Calculated properties

Task: estimate the r²SCAN result for GeS5Sc6 in C2/m.
Answer: energy above hull 7 meV/atom, cohesive energy 5.51 eV/atom, states at Fermi level 0.43 per eV per atom, unenhanced Sommerfeld coefficient 12.1 mJ/(mol K²) and density 3.81 g/cm³

Q: What does r²SCAN give for CuNa2P in Cmcm?
A: The isochoric heat capacity (50 K) is 28.0 J/(mol K), the isochoric heat capacity (100 K) is 62.4 J/(mol K), the isochoric heat capacity (200 K) is 86.4 J/(mol K), the isochoric heat capacity (298 K) is 93.2 J/(mol K), the isochoric heat capacity (600 K) is 98.0 J/(mol K) and the isochoric heat capacity (1000 K) is 99.2 J/(mol K).

Q: What does r²SCAN give for InMg3Sc4 in I4/mmm?
A: The energy above hull is 4 meV/atom, the cohesive energy is 3.16 eV/atom, the states at Fermi level is 0.69 per eV per atom, the unenhanced Sommerfeld coefficient is 12.96 mJ/(mol K²) and the density is 3.35 g/cm³.

Q: What does r²SCAN+rVV10 give for CuInSTe in Cc?
A: The vibrational entropy (50 K) is 24.8 J/(mol K), the vibrational entropy (100 K) is 61.2 J/(mol K), the vibrational entropy (200 K) is 116.0 J/(mol K), the vibrational entropy (298 K) is 152.4 J/(mol K), the vibrational entropy (600 K) is 220.0 J/(mol K) and the vibrational entropy (1000 K) is 270.4 J/(mol K).

Q: What does PBEsol+DMFT give for CoSi2WZr in I-4m2 ((110) plane strained biaxially by -3%)?
A: The electronic heat capacity coefficient γ is 19.380 mJ/(mol K²).

Q: What does r²SCAN give for YZn3Ga in I4mm?
A: The energy above hull is 6 meV/atom, the cohesive energy is 2.74 eV/atom, the states at Fermi level is 0.33 per eV per atom, the unenhanced Sommerfeld coefficient is 3.85 mJ/(mol K²) and the density is 6.63 g/cm³.

Task: estimate the r²SCAN+rVV10 result for BeCu2SnTe4 in I-4.
Answer: vibrational entropy (50 K) 48.8 J/(mol K), vibrational entropy (100 K) 124.0 J/(mol K), vibrational entropy (200 K) 232.8 J/(mol K), vibrational entropy (298 K) 304.8 J/(mol K), vibrational entropy (600 K) 439.2 J/(mol K) and vibrational entropy (1000 K) 540.0 J/(mol K)

Q: What does r²SCAN give for AuSn3Sr2Zn4 in P-4m2?
A: The energy above hull is 25 meV/atom, the cohesive energy is 2.71 eV/atom, the states at Fermi level is 0.27 per eV per atom, the unenhanced Sommerfeld coefficient is 6.3 mJ/(mol K²), the density is 7.12 g/cm³ and the formation energy with spin-orbit coupling is -0.441 eV/atom.

Q: What does r²SCAN give for RhSn2 in I4/mcm?
A: The isochoric heat capacity (50 K) is 32.4 J/(mol K), the isochoric heat capacity (100 K) is 57.9 J/(mol K), the isochoric heat capacity (200 K) is 69.9 J/(mol K), the isochoric heat capacity (298 K) is 72.6 J/(mol K), the isochoric heat capacity (600 K) is 74.4 J/(mol K) and the isochoric heat capacity (1000 K) is 74.7 J/(mol K).

Q: What does r²SCAN give for B2Rh5ZnZr2 in P4/mbm?
A: The energy above hull is 1 meV/atom, the cohesive energy is 6.08 eV/atom, the states at Fermi level is 0.28 per eV per atom, the unenhanced Sommerfeld coefficient is 6.7 mJ/(mol K²) and the density is 9.72 g/cm³.

Task: estimate the PET-OMAD-S (machine-learned potential) result for AlInP2 in Cm.
Answer: mean linear thermal expansion coefficient at 300 K 2.927 10⁻⁶/K, mean Grüneisen parameter at 300 K 0.408, heat capacity at constant pressure at 300 K 87.08 J/(mol K) and entropy at 298.15 K 109.44 J/(mol K)

Task: estimate the r²SCAN result for Sr3Al in Pnma.
Answer: energy above hull 43 meV/atom, cohesive energy 2.33 eV/atom, states at Fermi level 0.33 per eV per atom, unenhanced Sommerfeld coefficient 3.16 mJ/(mol K²) and density 2.75 g/cm³

Q: What does r²SCAN+rVV10 give for AgSb5 in Cmmm?
A: The energy above hull is 103 meV/atom, the cohesive energy is 2.75 eV/atom, the states at Fermi level is 0.37 per eV per atom, the unenhanced Sommerfeld coefficient is 5.22 mJ/(mol K²), the density is 7.26 g/cm³ and the formation energy with spin-orbit coupling is 0.105 eV/atom.

Q: What does r²SCAN give for Ag5Ba2Zn5 in Pmmm?
A: The energy above hull is 61 meV/atom, the cohesive energy is 2.32 eV/atom, the states at Fermi level is 0.44 per eV per atom, the unenhanced Sommerfeld coefficient is 12.4 mJ/(mol K²) and the density is 7.40 g/cm³.

Q: What does r²SCAN give for TlCu2MnS4 in I-42m?
A: The energy above hull is 30 meV/atom, the cohesive energy is 3.62 eV/atom, the states at Fermi level is 0.37 per eV per atom, the unenhanced Sommerfeld coefficient is 6.88 mJ/(mol K²), the density is 5.21 g/cm³ and the formation energy with spin-orbit coupling is -0.503 eV/atom.

Task: estimate the r²SCAN result for CoRh5V6 in Immm.
Answer: energy above hull 54 meV/atom, cohesive energy 5.34 eV/atom, states at Fermi level 0.94 per eV per atom, unenhanced Sommerfeld coefficient 26.6 mJ/(mol K²) and density 9.19 g/cm³